Calculated properties

According to r²SCAN+rVV10, triclinic Rb3AgSnO5 (P-1) has a net moment of 0.00 μB/formula unit. At the r²SCAN+rVV10 level, orthorhombic BaSnS3 (Pnma) shows a net moment of 0.00 μB/formula unit. According to DFT-r2SCAN, NbRu15B24 (P3m1) has a net moment of 0.00 μB/formula unit. According to DFT-r2SCAN, orthorhombic CaFe2Se4 (Cmmm) has a net moment of 0.00 μB/formula unit.